Simulation summary

TiCrAl6 (P4/mmm), neutral vacancy on the chromium sublattice (V_Cr), 32-atom cell, chemical potentials of the pure elements by r2SCAN → E_form 1.52 eV
Cs2Na2P2S6 (C2/m) by r2SCAN+rVV10 shifted to the HSE06 gap → index of refraction at 589 nm almost perpendicular to the ab-plane 1.93, principal refractive index at 589 nm (10° from a) 2.00, refractive index at 589 nm for light polarized along b 2.04
otavite (cadmium carbonate), temp. 600 K by r2SCAN → κ_L 2.2 W m⁻¹ K⁻¹, isotopically pure κ_ph 2.2 W m⁻¹ K⁻¹, κ_L at 100 nm grain size 1.9 W m⁻¹ K⁻¹, phononic thermal diffusivity 0.72 mm²/s, constant-volume volumetric heat capacity ρc_v 3.00 MJ/(m³ K), heat-capacity-weighted relative anharmonic linewidth (% of phonon frequency) 5.7
Na2Zr(OH)6 (P-3) by r2SCAN+rVV10 → formation energy relative to the convex hull 11 meV atom⁻¹, atomisation energy per atom 4.41 eV atom⁻¹, ρ_calc 2.82 g/cm3
Sc5Co4Pd (P4/mmm) by HSE06 → computed electronic band gap 0.00 eV
Rb2Na2SI2 (I4/mmm) by r2SCAN+rVV10 → atomic volume 37.5 Å^3/atom
Dion–Jacobson CsBa2Ta3O10, substitutional strontium on the cesium site (Sr_Cs) by HSE06 → (+/0) donor level above the valence band 3.38 eV, (+/0) donor level below the conduction band 0.00 eV
β-silver orthovanadate by r2SCAN + SOC (remark: The undoped crystal's own electrons and holes change the coefficient by 10 μV/K or more up to 10¹⁸ per cm³ at 600 K and up to 10¹⁹ at 900 K, and the second set's often at heavier doping and lower temperature too. Those values, of which some even have their sign reversed, hang on the gap, and on giving electrons and holes the same relaxation time. r2SCAN usually makes a gap too narrow. HSE06 gives these bands a gap of 1.98 eV) → undoped Seebeck coefficient at 600 K -410 μV/K, undoped Seebeck coefficient at 900 K -335 μV/K
FeNi8(100) surface (I4/mmm), terminated by 3 Ni, with FeNi2 beneath by r2SCAN → out-of-plane displacement of outer nickel atoms (positive away from the slab centre) -0.07 Å
TaNbMoMn (F-43m) by r2SCAN → density of states at the Fermi energy 0.36 per eV per atom
In2TeS2(110) surface (I41md), In-terminated, with a half layer of S and Te beneath by r2SCAN+rVV10 → out-of-plane displacement of outer indium atoms (positive away from the slab centre) -0.42 Å
CaZrV2O8 (I-4m2) by r2SCAN → conduction-band effective mass 1.00 mₑ